formula  space group  functional  remark  result
PrInO3  Pnma  r²SCAN+rVV10  4f moments left out  magnetic moment 0.00 μB/formula unit
tetragonal RbGdRu₄P₄  #123  DFT (r2SCAN)  -  total spin moment per formula unit 0.00 μB
triclinic Zn₂BiVO₆  #2  PBE+U  -  magnetic moment 0.00 μB per formula unit
tetragonal Ru₅Co₃PtNi  #99  WC  another spin order may be lower  total magnetic moment per formula unit 2.63 μB